Calculated properties

Sc4Ru2PdCu (space group R-3m) was studied in r2SCAN meta-GGA, where its mean Bader charge (Sc) equals 1.51 e, its mean Bader charge (Ru) equals -1.80 e, its mean Bader charge (Pd) equals -1.45 e and its mean Bader charge (Cu) equals -1.01 e. a rhombohedral Bi(01-12)/wurtzite-derived Zn2PN3(100) stack was studied in r2SCAN+rVV10 with HSE06 band edges (remark: this method failed a lab check: a barrier's change between two metals on one substrate), where its electron barrier equals 2.33 eV and its hole barrier equals 1.88 eV. Ni on Ti's site in rutile TiO2 (space group P42/mnm) (in the growth that favours it most) was studied in r2SCAN with HSE06 band edges (remark: further charges may be stable), where its formation energy with Fermi level in mid gap equals 0.50 eV. Within DFT (PBEsol), YAgSe2 (space group P2/m) is found to have a mean distance from the Se site to its 5 nearest neighbours of 2.765 Å.